According to r2SCAN, Ba2Sc2(B2O5)(BO3)2 (space group C2/c) has a high-frequency relative permittivity of 3.27, an ionic permittivity of 8.72, a refractive index n of 1.81, a birefringence of 0.041, a R (below Eg) of 0.083 and a high-frequency polarizability α∞ of 24.1 Å³ per formula unit.
According to SOGGA11, ordered Ba0.5Sr2.5SiO5 (space group Fmm2) (-3.6% biaxial strain parallel to (001), zero out-of-plane strain) has a direction-averaged optical dielectric constant of 3.628 and a n_avg (long-wavelength limit, mean over directions) of 1.905.
At the r2SCAN level, amorphous titanium-tantalum-zirconium (57 at.% Ti, 26 at.% Ta and 17 at.% Zr) (remark: a learned potential made the glass) shows a density of 8.016 g/cm^3, a mean coordination number (MCN) of 12.247, a mean nearest-neighbour bond distance of 2.969 Å and a per-atom formation energy of 0.155 eV per atom.
At the r2SCAN level, CaPt2Al3 (space group C2/m) shows an absorptive part of the interband relative permittivity at 0.5 eV of 121, an absorptive part of the interband relative permittivity at 0.75 eV of 67, an absorptive part of the interband relative permittivity at 1 eV of 47, an absorptive part of the interband relative permittivity at 1.25 eV of 32, an absorptive part of the interband relative permittivity at 1.5 eV of 21 and an absorptive part of the interband relative permittivity at 2 eV of 11.
According to r2SCAN+rVV10, F-43m AlAs(100) on I4/mcm SrS2(112) has a work of interfacial separation of 1.08 J/m2, a minimum distance across the interface d_min of 2.26 Å and an interface dipole potential of 1.91 eV.
According to r2SCAN, La4RuAu3 (space group Pm) has a small-sphere absorption in water over the 400–700 nm range of 20 μm²/μm³ and a small-sphere absorption in water over the 700–1350 nm range of 5.8 μm²/μm³.
According to HSE06, C13H17ClN4O (space group P-1) has a calculated electronic band gap of 3.53 eV.
According to r2SCAN+rVV10 shifted to the HSE06 gap, C7H12O10PbS (space group P-1) has a refractive index at 589 nm for light polarized at 32° to a of 1.61, a principal refractive index at 589 nm (51° from b) of 1.84 and a refractive index (589 nm, 37° from c) of 1.95.
At the r2SCAN level, Ni4Pd5 (space group Immm) shows a total magnetic moment per atom of 0.59 Bohr magnetons per atom.
At the r2SCAN level, Ta4W3Al (space group Pmmm) shows a unit-cell parameter a of 3.283 Å, a cell parameter along the b axis of 4.503 Å, a c-axis lattice parameter of 9.095 Å, a density of 16.08 g/cm^3 and a mean distance to the closest neighbouring atom of 2.769 Å.
At the r2SCAN+rVV10 with HSE06 band edges level, Pm-3m ThTe(110) on C2/m Zn2V2O7(021) (remark: this method failed a lab check: a barrier's change between two metals on one substrate) shows an n-SBH of 0.22 eV and a p-SBH of 3.23 eV.
According to r2SCAN, Ca3RuO6 (space group R-3) has a volume per atom of 13.7 Å³ per atom.